Computed values

Within r²SCAN, Y10Ge3Sb3 (P-62m) is found to have a magnetic moment per atom of 0.00 μB per atom.

Within r²SCAN, N2 Ti1 W1 Zr1 (Cc) (remark: doubtful) is found to have an electron-phonon coupling constant λ of 0.295 and an electronic mean free path ℓ at 300 K of 4.893 nm.

Mg1 N2 Zr1 (R-3m) was studied in HSE06, where its calculated energy band gap equals 2.01 eV.

The neutral Y vacancy (next to 1 Ge and 6 Pd) in Ge1 Pd3 Y4 (Pmm2) (32-atom cell) was studied in r²SCAN, where its average outward movement of the atoms coordinating the defect site equals 0.038 Å and its maximum host-atom displacement Δr_max equals 0.128 Å.

Within r²SCAN, O1 Zr3 (P6_322) (at 600 K) is found to have a phonon frequency below which 50% of the heat is carried of 90 cm⁻¹ and a phonon frequency below which 90% of the heat is carried of 153 cm⁻¹.

Within r2SCAN+rVV10, Pd1 Pt1 Se4 (C2/m) is found to have a real part of the relative permittivity at 633 nm of 1.3 and an imaginary part of the dielectric constant at a wavelength of 633 nm of 25.

CaAuScSe3 (P21/m) was studied in r²SCAN, where its Ca-3d N(EF) per eV per Ca atom equals 0.017, its Au-5d N(EF) per eV per Au atom equals 0.027, its Sc-3d N(EF) per eV per Sc atom equals 0.020 and its Se-4p N(EF) per eV per Se atom equals 0.031.

Au1 Ni2 Pt3 (P4/mmm) (at 10 GPa) was studied in HSE06, where its calculated energy band gap equals 0.00 eV.

Within r²SCAN, Mg5Ag6Au (Immm) is found to have a Fermi-level density of states of 0.28 per eV per atom.

A random alloy of MgV1.5Cr0.5O4 (I4_1/a) was studied in r2SCAN+U, where its ΔHf equals -2.68 eV atom⁻¹.

Within r²SCAN, a dilute Ga solute in Ge1 Ti3 (I-4) (remark: it replaces Ge; with a chemical potential of -2.01 eV for the replaced atom) is found to have an impurity solution energy relative to its pure element of -1.11 eV.

Within HSE06, Ag2 Au1 Cl8 Pd1 (P-1) is found to have a calculated energy band gap of 0.00 eV.